## In4GaAs5 in Imm2
r²SCAN results
cell volume V: 545.5 Å³
number of atoms in the cell: 20
volume per atom: 27.28 Å³

## tetragonal Mg3Hg2S3Te2 in I-4m2
PET-MAD-S 1.6 (machine-learned potential) results
unit cell volume: 555.1 Å³
number of atoms in the cell: 20
volume per atom: 27.75 Å³

## monoclinic Na2BiInTe4 in P2/m
HSE12s results
volume of the unit cell: 252.4 Å³
number of formula units Z: 1

## rhombohedral potassium iodate in R3m
r2SCANh results
unit-cell volume (hexagonal axes, Z = 3): 267.6 Å³